{"compound": "BiV2O6", "space_group": "No. 2", "method": "r²SCAN+U", "mean Bader effective charge QB of Bi [e]": 2.11, "mean Bader effective charge QB of V [e]": 2.29, "mean Bader effective charge QB of O [e]": -1.11}
{"compound": "Rb6TeI2Br2", "space_group": "No. 12", "method": "r²SCAN+rVV10", "mean Bader effective charge QB of Rb [e]": 0.81, "mean Bader effective charge QB of Te [e]": -1.49, "mean Bader effective charge QB of I [e]": -0.84, "mean Bader effective charge QB of Br [e]": -0.85}
{"compound": "La2Au6Ge3", "space_group": "No. 189", "method": "DFT (r2SCAN)", "mean Bader effective charge QB of La [e]": 1.70, "mean Bader effective charge QB of Au [e]": -0.64, "mean Bader effective charge QB of Ge [e]": 0.15}
{"compound": "CaBi2F12", "space_group": "No. 2", "method": "r²SCAN+rVV10", "mean Bader effective charge QB of Ca [e]": 1.72, "mean Bader effective charge QB of Bi [e]": 3.02, "mean Bader effective charge QB of F [e]": -0.65}
{"compound": "Mg2Pd5Ag", "space_group": "No. 55", "method": "DFT (r2SCAN)", "mean Bader effective charge QB of Mg [e]": 1.62, "mean Bader effective charge QB of Pd [e]": -0.60, "mean Bader effective charge QB of Ag [e]": -0.24}
{"compound": "Sr2Mg15Ag2", "space_group": "No. 166", "method": "DFT (r2SCAN)", "mean Bader effective charge QB of Sr [e]": 1.29, "mean Bader effective charge QB of Ag [e]": -1.53}
{"compound": "Rb6U2Mo4O21", "space_group": "No. 2", "method": "DFT (r2SCAN)", "mean Bader effective charge QB of Rb [e]": 0.89, "mean Bader effective charge QB of U [e]": 3.07, "mean Bader effective charge QB of Mo [e]": 2.70, "mean Bader effective charge QB of O [e]": -1.06}
{"compound": "Cs4La3PaS8", "space_group": "R-3m", "method": "r²SCAN+rVV10", "mean Bader effective charge QB of Cs [e]": 0.76, "mean Bader effective charge QB of La [e]": 1.88, "mean Bader effective charge QB of Pa [e]": 2.17, "mean Bader effective charge QB of S [e]": -1.35}
{"compound": "NbPd9Au2", "space_group": "P4/mmm", "method": "DFT (r2SCAN)", "mean Bader effective charge QB of Nb [e]": 1.58, "mean Bader effective charge QB of Pd [e]": -0.13, "mean Bader effective charge QB of Au [e]": -0.18}
{"compound": "Zr2Cu5Al", "space_group": "No. 55", "method": "DFT (r2SCAN)", "mean Bader effective charge QB of Zr [e]": 1.50, "mean Bader effective charge QB of Cu [e]": -0.90, "mean Bader effective charge QB of Al [e]": 1.52}
{"compound": "BaGa2Te2S2", "space_group": "No. 66", "method": "r²SCAN+rVV10", "mean Bader effective charge QB of Ba [e]": 1.50, "mean Bader effective charge QB of Ga [e]": 1.01, "mean Bader effective charge QB of Te [e]": -0.73, "mean Bader effective charge QB of S [e]": -1.04}
{"compound": "Ca3BiP", "space_group": "C2/m", "method": "r²SCAN+rVV10", "mean Bader effective charge QB of Ca [e]": 1.38, "mean Bader effective charge QB of Bi [e]": -2.05, "mean Bader effective charge QB of P [e]": -2.08}
{"compound": "CrTi3Sn2(PO4)6", "space_group": "No. 146", "method": "r²SCAN+U", "mean Bader effective charge QB of Cr [e]": 2.00, "mean Bader effective charge QB of Ti [e]": 2.41, "mean Bader effective charge QB of Sn [e]": 1.56, "mean Bader effective charge QB of P [e]": 3.90, "mean Bader effective charge QB of O [e]": -1.49}
{"compound": "Sc5Ni4Au", "space_group": "No. 123", "method": "DFT (r2SCAN)", "mean Bader effective charge QB of Sc [e]": 1.51, "mean Bader effective charge QB of Ni [e]": -1.51, "mean Bader effective charge QB of Au [e]": -1.51}
{"compound": "CaHfIr2Al", "space_group": "I-4m2", "method": "DFT (r2SCAN)", "mean Bader effective charge QB of Ca [e]": 1.43, "mean Bader effective charge QB of Hf [e]": 1.57, "mean Bader effective charge QB of Ir [e]": -2.40, "mean Bader effective charge QB of Al [e]": 1.80}
{"compound": "Sr2MgAsP", "space_group": "No. 36", "method": "r²SCAN+rVV10", "mean Bader effective charge QB of Sr [e]": 1.41, "mean Bader effective charge QB of Mg [e]": 1.56, "mean Bader effective charge QB of As [e]": -2.19, "mean Bader effective charge QB of P [e]": -2.18}
{"compound": "ZrNi8Zn3", "space_group": "No. 156", "method": "DFT (r2SCAN)", "mean Bader effective charge QB of Zr [e]": 1.64, "mean Bader effective charge QB of Ni [e]": -0.33, "mean Bader effective charge QB of Zn [e]": 0.33}
{"compound": "MgAgAu6", "space_group": "No. 187", "method": "DFT (r2SCAN)", "mean Bader effective charge QB of Mg [e]": 1.65, "mean Bader effective charge QB of Ag [e]": 0.30, "mean Bader effective charge QB of Au [e]": -0.33}
{"compound": "La2FePt3As4", "space_group": "No. 115", "method": "DFT (r2SCAN)", "mean Bader effective charge QB of La [e]": 1.64, "mean Bader effective charge QB of Fe [e]": 0.39, "mean Bader effective charge QB of Pt [e]": -0.85, "mean Bader effective charge QB of As [e]": -0.28}
{"compound": "Sr2Pd3PtAs4", "space_group": "No. 115", "method": "DFT (r2SCAN)", "mean Bader effective charge QB of Sr [e]": 1.44, "mean Bader effective charge QB of Pd [e]": -0.38, "mean Bader effective charge QB of Pt [e]": -0.66, "mean Bader effective charge QB of As [e]": -0.27}
{"compound": "Ba2HfNbN4", "space_group": "No. 99", "method": "DFT (r2SCAN)", "mean Bader effective charge QB of Ba [e]": 1.32, "mean Bader effective charge QB of Hf [e]": 2.22, "mean Bader effective charge QB of Nb [e]": 2.13, "mean Bader effective charge QB of N [e]": -1.75}
{"compound": "Pd5Pt3", "space_group": "No. 166", "method": "DFT (r2SCAN)", "mean Bader effective charge QB of Pd [e]": 0.09, "mean Bader effective charge QB of Pt [e]": -0.15}
{"compound": "Sr2Mn3Bi2O2", "space_group": "No. 139", "method": "DFT (r2SCAN)", "mean Bader effective charge QB of Sr [e]": 1.51, "mean Bader effective charge QB of Mn [e]": 0.83, "mean Bader effective charge QB of Bi [e]": -1.29, "mean Bader effective charge QB of O [e]": -1.46}
{"compound": "Mn4SbSe8", "space_group": "No. 166", "method": "DFT (r2SCAN)", "mean Bader effective charge QB of Mn [e]": 1.18, "mean Bader effective charge QB of Sb [e]": 1.11, "mean Bader effective charge QB of Se [e]": -0.73}